DFT results

With r2SCAN, we obtain for tetragonal TlFe6Ge (P4/mmm) a unit-cell volume of 106.1 Å³, a number of atoms in the cell of 8 and a volume per atom of 13.26 Å³.
Calculations on rhombohedral VLi7O6 (R3) with r2SCAN yield a conventional cell volume (hexagonal axes) of 356.6 Å³ and a number of atoms in the cell of 42.
Calculations on rhombohedral NbLi2AsO6 (R3) with PBEsol yield a unit-cell volume (hexagonal axes, 30 atoms) of 307.5 Å³.
With r2SCAN, we obtain for hexagonal ZnBaSi (P63/mmc) a unit-cell volume (6 atoms) of 161.3 Å³.
With r2SCAN, we obtain for orthorhombic IrBaTe3 (Pnma) a volume of the unit cell of 613.4 Å³ and a number of formula units Z of 4.
Calculations on V5Ag (Cmmm) with r2SCAN yield a conventional cell volume (Z = 2) of 166.4 Å³.
Calculations on tetragonal GaCuPd2 (I4/mmm) with r2SCAN yield a volume of the conventional unit cell of 109.5 Å³, a number of formula units Z of 2 and a volume per atom of 13.69 Å³.
With PET-MAD-S 1.6 (machine-learned potential), we obtain for trigonal VWTa4C6 (P3m1) a unit-cell volume (12 atoms) of 127.4 Å³.
Calculations on YCuInGa4 (P4/mmm) with SevenNet-0 (machine-learned potential) yield a volume of the conventional unit cell of 135.1 Å³ and a number of formula units Z of 1.
With r2SCAN, we obtain for orthorhombic AlGa2P2Sb (Fmmm) a cell volume (Z = 4) of 458.4 Å³.
Calculations on tetragonal Mg2GeSiAs4 (I-4) with HSE06 yield a cell volume V of 385.0 Å³ and a number of formula units Z of 2.
Calculations on orthorhombic CdSb (Pbca) with r2SCAN yield a volume of the conventional unit cell of 471.4 Å³, a number of atoms in the cell of 16 and a volume per atom of 29.46 Å³.
Calculations on triclinic CuSe2Br6 (P-1) with r2SCAN+rVV10 yield a unit cell volume of 262.5 Å³ and a number of formula units Z of 1.
Calculations on chalcopyrite GaAgSe2 (I-42d) with PET-OMAD-S (machine-learned potential) yield a cell volume of 388.9 Å³ and a number of formula units Z of 4.
With r2SCAN, we obtain for tetragonal ZnIrOsV (P4/nmm) a volume of the unit cell (8 atoms) of 108.0 Å³ and a volume per atom of 13.50 Å³.
Calculations on wurtzite InAs with PBEsol yield a cell volume of 113.0 Å³ and a number of formula units Z of 2.